DFT results

compound & space group & system & functional & remark & result \\
\hline
In5Se5Br & Pmn21 & - & HSE06 with spin-orbit coupling where it matters, at 300 K & - & n-type DOS effective mass md* at the HSE06 level 0.87 m₀ \\
Ca2Ga2Te5 & Pna21 & spin polarisation off & r2SCAN & - & ΔEf -1.0 eV atom⁻¹ \\
TaAlSeCl4 & C2 & - & r2SCAN & - & electron effective mass 2.28 m₀ \\
molybdenum sulfide selenide & P-3m1 & excess electron self-trapped as a small polaron & r2SCAN+rVV10 & no self-trapped carrier was found & trapping energy 0.00 eV \\
NiCuSn & P42/mmc & - & r2SCAN & - & Cu quadrupolar coupling magnitude 31.5 MHz; highest NQR transition frequency for Cu 17.9 MHz; Sn-site Vzz 33.9 ×10²¹ V/m²; EFG asymmetry (Sn) 0.31 \\
ZrIn & P4/mmm & - & r2SCAN & - & spectral reflectance R(λ) at 450 nm 45 %; spectral reflectance R(λ) at 550 nm 44 %; spectral reflectance R(λ) at 633 nm 48 %; spectral reflectance R(λ) at 650 nm 48 % \\
CrCoRh2 & I4/mmm & - & r2SCAN & - & DOS at EF 0.72 per eV per atom \\
Rb4Re6S13 & C2/c & - & r2SCAN+rVV10 & - & theoretical smallest direct band-gap energy Eg,dir 1.63 eV; theoretical SOC-corrected band gap 1.53 eV \\
Rb7Au5O2 & Immm & - & r2SCAN shifted to the HSE06 gap & - & theoretical offset of the absorption onset above the band gap 0.71 eV; energy at which direct absorption first reaches 10 per micrometre 3.62 eV; α at 589 nm (direct transitions only) 0.87 per μm; theoretical maximum power conversion efficiency of a 0.5 μm thick solar cell from direct absorption 15.1 % \\
CuSnAsS4 & Imma & electrons as charge carriers & HSE06 with spin–orbit coupling & - & maximum power factor divided by relaxation time at 300 K with a Seebeck coefficient magnitude of at least 100 μV/K 5.1 ×10¹⁰ W/(m K² s) \\
DyB2C2(001) & P4/mbm & Dy termination above B2C2 & r2SCAN & - & electron work function 3.7 eV \\
Ti5Ni3Pd3Al & Imm2 & at a pressure of 9 GPa & PET-OMat-S (machine-learned potential) & - & atomic volume 14 A^3/atom \\
ZrSnTe & P4/nmm & p-type conduction & r2SCAN with spin–orbit coupling & The undoped crystal's own electrons and holes change the coefficient by 10 μV/K or more up to 10²⁰ per cm³ at 300 K, up to 10²¹ at 600 K and up to 10²¹ at 900 K, and the second set's often at heavier doping and lower temperature too. Those values hang on the overlap, and on giving electrons and holes the same relaxation time. r2SCAN can close a real gap. HSE06 gives these bands no gap & Seebeck coefficient S at T = 600 K and doping concentration 1e+18 cm⁻³ 17 μV/K; Seebeck coefficient S at T = 600 K and doping concentration 1e+19 cm⁻³ 18 μV/K; Seebeck coefficient S at T = 600 K and doping concentration 1e+20 cm⁻³ 26 μV/K; Seebeck coefficient S at T = 600 K and doping concentration 1e+21 cm⁻³ 49 μV/K \\
Ag7BiF12 & R-3 & - & HSE06 & - & theoretical energy gap for one spin direction 3.75 eV \\
YGaSi & Imma & - & r2SCAN & - & Y-site Vzz 1.57 ×10²¹ V/m²; EFG asymmetry (Y) 0.16; Ga-site Vzz -0.76 ×10²¹ V/m²; EFG asymmetry (Ga) 0.67; Ga quadrupolar coupling magnitude 3.15 MHz; highest NQR transition frequency for Ga 1.69 MHz \\
Sc4C3 & I-43d & - & GW (G0W0 from r2SCAN) & - & theoretical energy gap 1.0 eV \\
MoAl & P4/nmm & (100) surface, 6.4 Å film & SOGGA & - & specific surface energy 2.9 J m-2 \\
Ba2Pd3Cu & R-3m & - & r2SCAN & - & modulus of rigidity 22.7 GPa; Young's modulus E 61.7 GPa; transverse contraction ratio 0.36; mass per unit volume 8.59 g/cm^3; bulk modulus (K) 72.9 GPa; elastic anisotropy index Aᵁ 0.46 \\
Na2Sc2Sb2O & I4/mmm & - & r2SCAN & - & imaginary dielectric function ε2 (interband only) at 3 eV 10; imaginary dielectric function ε2 (interband only) at 5 eV 6.1 \\
Ca4Pd4As3 & C2/c & - & r2SCAN & - & Pd 4d orbital occupancy per atom 9.5; EF-referenced center of mass of the occupied Pd 4d partial DOS -3.13 eV; As 4s orbital occupancy per atom 1.7; EF-referenced center of mass of the occupied As 4s partial DOS -11.40 eV; As 4p orbital occupancy per atom 4.3; EF-referenced center of mass of the occupied As 4p partial DOS -3.28 eV \\
cubic aluminum(110) on top of orthorhombic lead zirconate (001) & - & - & r2SCAN+rVV10 with HSE06 band edges & this method failed a lab check: a barrier's change between two metals on one substrate & Schottky barrier to the conduction band 0.17 eV; Schottky barrier to the valence band 3.37 eV \\
TlCr2Br6 & P-31m & - & HSE06 & - & theoretical energy gap 0.2 eV \\
Li2MnI4 & I-42m & - & r2SCAN+U+rVV10 & - & Mn 3d orbital occupancy per atom 5.3; Mn 3d-band center vs. VBM (occupied states) -3.51 eV; I 5p orbital occupancy per atom 5.6; I 5p-band center vs. VBM (occupied states) -1.40 eV \\
BaSb2Se4 & Cmcm & - & HSE06 & - & theoretical energy gap 0.4 eV \\